Calculated properties

compound  symmetry  case  functional  remark  result
MnHfSb$_2$O$_8$  Cmmm, #65  -  r2SCAN+U  -  c$_V$(298 K) 0.371 J/(g K)
amorphous Si83Ba17 oxide  -  -  r2SCAN+rVV10  a learned potential made the glass  clamped-ion relative permittivity 2.38; static relative permittivity 6.08
Ag$_2$Zn$_2$Sn  P4/mbm, #127  -  DFT (r2SCAN)  -  L* (CIELAB colour) 93; CIELAB a* 0.00; yellowness (b*) 1; C* 1
CaBeP  P63/mmc  -  DFT (r2SCAN)  -  average volume per atom 17.0 Å³ per atom
PuIrH$_3$  P$\bar{1}$, #2  -  hybrid DFT (HSE06)  -  calculated energy band gap 0.58 eV
Ba$_3$SiO$_5$  I4/mcm, #140  vacant silicon site  r2SCAN with HSE06 band edges  further charges may be stable  unpaired-spin count for q = +2 0.00; unpaired-spin count for q = +1 1; unpaired-spin count for q = 0 0.00; unpaired-spin count for q = -3 1; unpaired-spin count for q = -4 0.00
Cs$_2$RbNpCl$_6$  P2$_1$/c, #14  -  r2SCAN+U  -  centre of gravity of the occupied Np 5f states with respect to the top of the valence band -0.26 eV; Cl 3p orbital occupancy per atom 5.6; centre of gravity of the occupied Cl 3p states with respect to the top of the valence band -3.05 eV
CaTi(SO$_4$)$_3$  R3c, #161  -  DFT (r2SCAN)  -  CBM effective mass 7.60 mₑ
YWB$_4$  Pbam, #55  -  DFT (r2SCAN)  -  average linear thermal expansivity at T = 300 K 5.1 10⁻⁶/K; mean CLTE, 300 K to 1000 K 6.7 10⁻⁶/K; coefficient of thermal expansion at 300 K in the full quasiharmonic approximation 5.2 10⁻⁶/K; Gruneisen constant at 300 K 1.33; thermal pressure slope α$_V$·K$_T$ at 300 K 3.4 MPa/K; volumetric expansion from zero-point vibrations relative to the static lattice 0.75 % of volume
Fe–Al–B glass (55 at.% Fe, 20 at.% Al and 25 at.% B)  -  -  DFT (r2SCAN)  a learned potential made the glass  density 6.064 g/cm3; mean coordination number ⟨r⟩ 11.915; average bond distance 2.462 Å; E$_{form}$ -0.051 eV per atom
Rb2K2Zn2SiGe  Cm  Cm order with 50% unlike pairs  PET-MAD-S 1.6 (machine-learned potential)  -  energy relative to the Amm2 ordering -0.063 meV per atom
Rb$_2$W$_3$O$_9$(TeO$_3$)  P31c, #159  -  DFT (r2SCAN)  -  ratio of bulk to shear moduli (K/G) 2.13; longitudinal sound velocity 3.91 km s⁻¹; shear wave velocity 2.10 km s⁻¹; average speed of sound 2.35 km s⁻¹; Debye temperature 279 K; κ$_{ph}$,min 0.72 W/(m·K)
Sc$_4$ZrC$_4$  I4/m, #87  -  WC  doubtful: it includes the strain energy of another functional's geometry  formation enthalpy -0.49 eV per atom
CoRuSi  Pnma  99Ru Mössbauer spectrum  DFT (r2SCAN)  -  Ru quadrupolar asymmetry parameter η$_Q$ 0.44
Cd$_3$TeS$_2$  Fdd2, #43  tellurium on the cadmium site, Wyckoff site 16b, x = 0.02, y = 0.08, z = 0.51  r2SCAN+rVV10 with HSE06 band edges  -  full width at half maximum of the emission band at 300 K for hole capture at charge 0 0.30 eV
In$_3$GaO  Pm$\bar{3}$m, #221  using the Y$_3$GaO cell parameters  DFT (r2SCAN)  -  DOS near E$_F$ (about ±0.2 eV) 0.500 states/eV per atom; C$_{11}$ 67.63 GPa; C$_{12}$ 61.50 GPa; C$_{44}$ -14.75 GPa
Y3Co2Ge3  Cmcm  neutral Y vacancy, site 4c at 0 0.14 0.25, Y-rich  DFT (r2SCAN)  -  formation energy of the unrelaxed defect 3.38 eV; net magnetic moment change Δμ 0.7 Bohr magnetons
ordered RhGe$_{0.5}$Si$_{0.5}$  Pmn2$_1$, #31  -  DFT (r2SCAN)  -  V$_{zz}$(Ge) -8.81 ×10²¹ V/m²; Ge quadrupolar asymmetry parameter η$_Q$ 0.56; magnitude of the Ge quadrupole coupling constant 41.8 MHz; frequency of the uppermost Ge NQR line 6.78 MHz; V$_{zz}$(Si) -3.24 ×10²¹ V/m²; Si quadrupolar asymmetry parameter η$_Q$ 0.36
ordered AlAs$_{0.5}$Sb$_{0.5}$  R3m, #160  -  CAM-B3LYP  -  calculated minimum direct band gap 3.804 eV
KBa$_3$TaO$_6$  R$\bar{3}$c, #167  -  hybrid DFT (HSE06)  -  calculated energy band gap 5.03 eV
CaZnGa  C2/m, #12  -  DFT (r2SCAN)  -  N_3d(E$_F$) of Ca in states/(eV·Ca atom) 0.40; N_3d(E$_F$) of Zn in states/(eV·Zn atom) 0.009; N_4s(E$_F$) of Ga in states/(eV·Ga atom) 0.027; N_4p(E$_F$) of Ga in states/(eV·Ga atom) 0.51
Na$_3$Co$_3$MnO$_8$  R$\bar{3}$m, #166  -  r2SCAN+U  -  electron DOS effective mass 1.7 mₑ; conduction band effective density of states N$_c$ at 300 K 5.6e+19 per cm³; splitting between the lowest CB and the next like-spin CB 0.22 eV; m$_h$* 5.9 mₑ; hole density-of-states effective mass 13 mₑ; hole effective density of states (Nv) at 300 K 1.2e+21 per cm³
Pt(111)/Bi$_2$Te$_2$S(0001)  -  -  r2SCAN+rVV10  -  shortest interatomic distance across the interface 2.54 Å
CoCuAl2  P4/mmm  -  OFR2  -  DOS near E$_F$ (about ±0.2 eV) 0.523 states/eV per atom; mean Fermi velocity ⟨v$_F$⟩ 4.676 10⁵ m/s